First-principles data

| crystal | symmetry | functional | net magnetic moment μ [μB per atom] |
|---|---|---|---|
| Na3Lu2Nb3O12 | Ia-3d | hybrid DFT (HSE06) | 0.00 |